Simulation summary

tetragonal MnSc₂GeC in P4/mmm
functional: r2SCAN
energy above the ground-state hull: 0.0 meV atom⁻¹
cohesive energy (E_coh): 5.23 eV/atom
DOS(E_F): 0.15 per eV per atom
unrenormalised electronic heat capacity coefficient: 1.80 mJ/(mol K²)
mass density: 4.76 g/cm^3

TiTa2Ge2 in P4/mbm
functional: r2SCAN
energy above the ground-state hull: 65 meV atom⁻¹
cohesive energy (E_coh): 6.15 eV/atom
DOS(E_F): 0.26 per eV per atom
unrenormalised electronic heat capacity coefficient: 3.10 mJ/(mol K²)
mass density: 11.36 g/cm^3
SOC-corrected formation energy: -0.473 eV/atom

tetragonal Al₂CuTi in P4/mmm
functional: r2SCAN
energy above the ground-state hull: 0.0 meV atom⁻¹
cohesive energy (E_coh): 4.35 eV/atom
DOS(E_F): 0.43 per eV per atom
unrenormalised electronic heat capacity coefficient: 4.04 mJ/(mol K²)
mass density: 4.75 g/cm^3

tetragonal Bi₈Zn₃Ba₄ in P4̄m2
functional: r2SCAN+rVV10
energy above the ground-state hull: 65 meV atom⁻¹
cohesive energy (E_coh): 2.89 eV/atom
DOS(E_F): 0.45 per eV per atom
unrenormalised electronic heat capacity coefficient: 16.1 mJ/(mol K²)
mass density: 8.04 g/cm^3
SOC-corrected formation energy: -0.616 eV/atom

monoclinic UCuBaS₄ in P2₁/m
functional: r2SCAN
energy above the ground-state hull: 34 meV atom⁻¹
cohesive energy (E_coh): 4.91 eV/atom
DOS(E_F): 0.13 per eV per atom
unrenormalised electronic heat capacity coefficient: 2.10 mJ/(mol K²)
mass density: 5.89 g/cm^3
SOC-corrected formation energy: -1.590 eV/atom

tetragonal Ga₂Zn₂La in I4/mmm
functional: r2SCAN
energy above the ground-state hull: 0.0 meV atom⁻¹
cohesive energy (E_coh): 3.10 eV/atom
DOS(E_F): 0.27 per eV per atom
unrenormalised electronic heat capacity coefficient: 3.15 mJ/(mol K²)
mass density: 6.97 g/cm^3

tetragonal Al₂InHf₉ in P4/mmm
functional: r2SCAN
energy above the ground-state hull: 11 meV atom⁻¹
cohesive energy (E_coh): 5.79 eV/atom
DOS(E_F): 0.78 per eV per atom
unrenormalised electronic heat capacity coefficient: 22.1 mJ/(mol K²)
mass density: 11.92 g/cm^3
SOC-corrected formation energy: -0.221 eV/atom

CaAuInAl in C2/m
functional: r2SCAN
energy above the ground-state hull: 31 meV atom⁻¹
cohesive energy (E_coh): 3.50 eV/atom
DOS(E_F): 0.30 per eV per atom
unrenormalised electronic heat capacity coefficient: 2.84 mJ/(mol K²)
mass density: 7.23 g/cm^3
SOC-corrected formation energy: -0.650 eV/atom

cubic IrLaP in P2₁3
functional: r2SCAN
energy above the ground-state hull: 0.0 meV atom⁻¹
cohesive energy (E_coh): 6.17 eV/atom
DOS(E_F): 0.43 per eV per atom
unrenormalised electronic heat capacity coefficient: 3.03 mJ/(mol K²)
mass density: 9.57 g/cm^3
SOC-corrected formation energy: -1.350 eV/atom

monoclinic Zn₃Mo₄Sc₂C₃ in C2/c
functional: r2SCAN
energy above the ground-state hull: 0.0 meV atom⁻¹
cohesive energy (E_coh): 5.18 eV/atom
DOS(E_F): 0.48 per eV per atom
unrenormalised electronic heat capacity coefficient: 13.6 mJ/(mol K²)
mass density: 7.02 g/cm^3

cubic InPtIrMg in F4̄3m
functional: r2SCAN
energy above the ground-state hull: 75 meV atom⁻¹
cohesive energy (E_coh): 4.73 eV/atom
DOS(E_F): 0.47 per eV per atom
unrenormalised electronic heat capacity coefficient: 4.44 mJ/(mol K²)
mass density: 13.55 g/cm^3
SOC-corrected formation energy: -0.476 eV/atom

orthorhombic Al₆Cu₆Sc in Immm
functional: r2SCAN
energy above the ground-state hull: 0.0 meV atom⁻¹
cohesive energy (E_coh): 4.14 eV/atom
DOS(E_F): 0.24 per eV per atom
unrenormalised electronic heat capacity coefficient: 7.4 mJ/(mol K²)
mass density: 5.43 g/cm^3

Sr3Ag9In2 in Immm
functional: r2SCAN
energy above the ground-state hull: 46 meV atom⁻¹
cohesive energy (E_coh): 2.81 eV/atom
DOS(E_F): 0.45 per eV per atom
unrenormalised electronic heat capacity coefficient: 14.7 mJ/(mol K²)
mass density: 7.41 g/cm^3

orthorhombic SnV₅ in Cmmm
functional: r2SCAN
energy above the ground-state hull: 37 meV atom⁻¹
cohesive energy (E_coh): 4.50 eV/atom
DOS(E_F): 0.92 per eV per atom
unrenormalised electronic heat capacity coefficient: 13.02 mJ/(mol K²)
mass density: 7.06 g/cm^3
SOC-corrected formation energy: -0.061 eV/atom

triclinic Co₃VNb in P1̄
functional: r2SCAN
energy above the ground-state hull: 82 meV atom⁻¹
cohesive energy (E_coh): 5.09 eV/atom
DOS(E_F): 0.90 per eV per atom
unrenormalised electronic heat capacity coefficient: 10.60 mJ/(mol K²)
mass density: 8.48 g/cm^3

tetragonal Ir₄RuW₅ in P4/mmm
functional: r2SCAN
energy above the ground-state hull: 44 meV atom⁻¹
cohesive energy (E_coh): 7.68 eV/atom
DOS(E_F): 0.51 per eV per atom
unrenormalised electronic heat capacity coefficient: 12.0 mJ/(mol K²)
mass density: 20 g/cm^3
SOC-corrected formation energy: -0.208 eV/atom

cubic Ni₂₁Ti₂B₆ in Fm3̄m
functional: r2SCAN
energy above the ground-state hull: 0.0 meV atom⁻¹
cohesive energy (E_coh): 5.33 eV/atom
DOS(E_F): 0.68 per eV per atom
unrenormalised electronic heat capacity coefficient: 46.1 mJ/(mol K²)
mass density: 8.26 g/cm^3

monoclinic Au₆AgSr₂Ge in C2/m
functional: r2SCAN
energy above the ground-state hull: 104 meV atom⁻¹
cohesive energy (E_coh): 3.52 eV/atom
DOS(E_F): 0.32 per eV per atom
unrenormalised electronic heat capacity coefficient: 7.5 mJ/(mol K²)
mass density: 10.79 g/cm^3
SOC-corrected formation energy: -0.430 eV/atom

orthorhombic RhScY in Pnma
functional: r2SCAN
energy above the ground-state hull: 0.0 meV atom⁻¹
cohesive energy (E_coh): 5.25 eV/atom
DOS(E_F): 0.74 per eV per atom
unrenormalised electronic heat capacity coefficient: 5.25 mJ/(mol K²)
mass density: 5.92 g/cm^3

hexagonal V₂CSb in P6₃/mmc
functional: r2SCAN
energy above the ground-state hull: 124 meV atom⁻¹
cohesive energy (E_coh): 5.23 eV/atom
DOS(E_F): 0.43 per eV per atom
unrenormalised electronic heat capacity coefficient: 4.08 mJ/(mol K²)
mass density: 7.18 g/cm^3
SOC-corrected formation energy: -0.353 eV/atom

monoclinic Pd₈Fe₂Mg in C2/m
functional: r2SCAN
energy above the ground-state hull: 10 meV atom⁻¹
cohesive energy (E_coh): 4.25 eV/atom
DOS(E_F): 0.53 per eV per atom
unrenormalised electronic heat capacity coefficient: 13.8 mJ/(mol K²)
mass density: 10.15 g/cm^3

orthorhombic Pd₂Sc in Pnma
functional: r2SCAN
energy above the ground-state hull: 1 meV atom⁻¹
cohesive energy (E_coh): 4.98 eV/atom
DOS(E_F): 0.41 per eV per atom
unrenormalised electronic heat capacity coefficient: 2.91 mJ/(mol K²)
mass density: 8.72 g/cm^3

TaPd12Ga3 in P4/mmm
functional: r2SCAN
energy above the ground-state hull: 29 meV atom⁻¹
cohesive energy (E_coh): 4.60 eV/atom
DOS(E_F): 0.53 per eV per atom
unrenormalised electronic heat capacity coefficient: 20.2 mJ/(mol K²)
mass density: 11.67 g/cm^3
SOC-corrected formation energy: -0.494 eV/atom

orthorhombic Au₂YLa₃ in Pmc2₁
functional: r2SCAN
energy above the ground-state hull: 22 meV atom⁻¹
cohesive energy (E_coh): 4.42 eV/atom
DOS(E_F): 0.84 per eV per atom
unrenormalised electronic heat capacity coefficient: 11.82 mJ/(mol K²)
mass density: 8.41 g/cm^3
SOC-corrected formation energy: -0.658 eV/atom

cubic GaTiRh₂ in Fm3̄m
functional: r2SCAN
energy above the ground-state hull: 36 meV atom⁻¹
cohesive energy (E_coh): 5.52 eV/atom
DOS(E_F): 0.73 per eV per atom
unrenormalised electronic heat capacity coefficient: 6.84 mJ/(mol K²)
mass density: 9.56 g/cm^3

orthorhombic Pb₄GaRb₃ in Pmmn
functional: r2SCAN
energy above the ground-state hull: 55 meV atom⁻¹
cohesive energy (E_coh): 2.30 eV/atom
DOS(E_F): 0.32 per eV per atom
unrenormalised electronic heat capacity coefficient: 6.00 mJ/(mol K²)
mass density: 5.85 g/cm^3
SOC-corrected formation energy: -0.273 eV/atom

rhombohedral Fe₉NbTa₂ in R3̄m
functional: r2SCAN
energy above the ground-state hull: 85 meV atom⁻¹
cohesive energy (E_coh): 5.33 eV/atom
DOS(E_F): 0.70 per eV per atom
unrenormalised electronic heat capacity coefficient: 19.8 mJ/(mol K²)
mass density: 10.08 g/cm^3
SOC-corrected formation energy: 0.030 eV/atom

V4MoFe3 in Pmmm
functional: r2SCAN
energy above the ground-state hull: 53 meV atom⁻¹
cohesive energy (E_coh): 4.85 eV/atom
DOS(E_F): 0.73 per eV per atom
unrenormalised electronic heat capacity coefficient: 13.68 mJ/(mol K²)
mass density: 7.39 g/cm^3

cubic PdAgRb₂F₆ in Fm3̄m
functional: r2SCAN
energy above the ground-state hull: 0.0 meV atom⁻¹
cohesive energy (E_coh): 3.51 eV/atom
DOS(E_F): 0.14 per eV per atom
unrenormalised electronic heat capacity coefficient: 3.2 mJ/(mol K²)
mass density: 5.08 g/cm^3

triclinic AuAg₅Te₆ in P1̄
functional: r2SCAN+rVV10
energy above the ground-state hull: 45 meV atom⁻¹
cohesive energy (E_coh): 2.92 eV/atom
DOS(E_F): 0.34 per eV per atom
unrenormalised electronic heat capacity coefficient: 9.5 mJ/(mol K²)
mass density: 7.99 g/cm^3
SOC-corrected formation energy: -0.030 eV/atom

tetragonal AlPt₂MgLi₄ in P4̄m2
functional: r2SCAN
energy above the ground-state hull: 1 meV atom⁻¹
cohesive energy (E_coh): 3.51 eV/atom
DOS(E_F): 0.29 per eV per atom
unrenormalised electronic heat capacity coefficient: 5.52 mJ/(mol K²)
mass density: 6.77 g/cm^3
SOC-corrected formation energy: -0.623 eV/atom

tetragonal Co₅TaTi₄ in P4/mmm
functional: r2SCAN
energy above the ground-state hull: 4 meV atom⁻¹
cohesive energy (E_coh): 5.40 eV/atom
DOS(E_F): 0.61 per eV per atom
unrenormalised electronic heat capacity coefficient: 14.4 mJ/(mol K²)
mass density: 8.16 g/cm^3
SOC-corrected formation energy: -0.365 eV/atom